DFT results

| formula | symmetry | method | remark | result |
|---|---|---|---|---|
| Mg2ZrIn | P4/mmm | TM | - | unit cell volume 86.65 Å³; number of formula units Z 1 |
| Ga3Al3PAs5 | P3m1 | DFT-LDA | - | cell volume V (12 atoms) 262.2 Å³ |
| CuBe2GaTe4 | I-42m | HSE06+D3 | - | volume of the unit cell 378.7 Å³; number of atoms in the cell 16; volume per atom 23.67 Å³ |
| Cs3Ag2CaBr9 | P-3m1 | r2SCAN+rVV10 | - | unit cell volume (15 atoms) 491.4 Å³ |
| La3BiS3 | C2/m | GGA-PBEsol | - | volume of the conventional unit cell (Z = 4) 921.9 Å³ |
| Co5PtNi2 | I4/mmm | r²SCAN | - | unit cell volume (16 atoms) 182.3 Å³; volume per atom 11.39 Å³ |
| LaY6LuSi8 | Cm | PET-OMat-S (machine-learned potential) | - | cell volume V (32 atoms) 707.0 Å³; volume per atom 22.09 Å³ |
| Zn23Cr7TiSnN32 | Cm | HSE | - | unit-cell volume (Z = 2) 1481 Å³ |
| MnPd | P4/mmm | r2SCAN+rVV10 | not the ground state | unit cell volume (2 atoms) 29.77 Å³ |
| Sr32HfV7N32 | P1 | r²SCAN | - | volume of the conventional unit cell 1352 Å³; number of atoms in the cell 72; volume per atom 18.78 Å³ |
| α-NiS | P63/mmc | r2SCAN+rVV10 | - | unit cell volume 52.10 Å³; number of formula units Z 2; volume per atom 13.03 Å³ |
| Cu3Pt | Pmm2 | GGA-PBEsol | - | cell volume V (4 atoms) 49.76 Å³ |
| YAu2Sn2 | P4/nmm | r²SCAN | - | unit cell volume (10 atoms) 235.0 Å³ |
| Cs2MgI2Br2 | I4/mmm | r2SCAN+rVV10 | - | unit cell volume 588.8 Å³; number of atoms in the cell 14; volume per atom 42.06 Å³ |
| Zr2AgIn2 | C2/m | r²SCAN | - | volume of the conventional unit cell (20 atoms) 425.2 Å³ |
| AgBiI4 | Imma | r²SCAN | - | cell volume (Z = 4) 967.9 Å³ |
| ordered Sb2S1.5Te1.5 | C2/m | PET-OMat-S+D3(BJ) (machine-learned potential) | - | volume of the unit cell 566.6 Å³; number of atoms in the cell 20 |
| Ru3P | I-4 | r²SCAN | - | cell volume (32 atoms) 420.2 Å³; volume per atom 13.13 Å³ |
| rocksaline MgMoN2 | - | SOGGA11 | - | unit cell volume (8 atoms) 76.45 Å³ |
| Ta4Mo | R-3m | PET-OMat-S (machine-learned potential) | - | unit cell volume (hexagonal axes) 265.6 Å³; number of atoms in the cell 15; volume per atom 17.71 Å³ |
| SiSn | Fm-3m | r²SCAN | - | volume of the unit cell 177.4 Å³; number of formula units Z 4 |
| Hf2CO | R3m | GGA-PBEsol | - | unit cell volume (hexagonal axes) 179.6 Å³; number of atoms in the cell 12; volume per atom 14.97 Å³ |
| Cs20ReAs3S16F8 | Amm2 | r²SCAN | - | cell volume 3506 Å³; number of atoms in the cell 96 |
| Ba4As2BrI | R-3m | GGA-PBEsol | - | volume of the unit cell (hexagonal axes, 24 atoms) 926.6 Å³ |